With r²SCAN, we obtain for B6 Dy2 Ni3 [#65] an interband ε2 (0.5 eV) of 51, an interband ε2 (0.75 eV) of 35, an interband ε2 (1 eV) of 37, an interband ε2 (1.25 eV) of 35, an interband ε2 (1.5 eV) of 29 and an interband ε2 (2 eV) of 17.

Calculations on Au2 Sb3 [#166] with r²SCAN+rVV10 yield an interband ε2 (3 eV) of 6.1 and an interband ε2 (5 eV) of 2.8.

With r²SCAN, we obtain for Sr2MgPd3Sn4 [P-4m2] an interband ε2 (3 eV) of 6.6 and an interband ε2 (5 eV) of 5.5.

With r²SCAN, we obtain for Ir1 La3 Sr1 [#74] an interband ε2 (3 eV) of 9.6 and an interband ε2 (5 eV) of 4.8.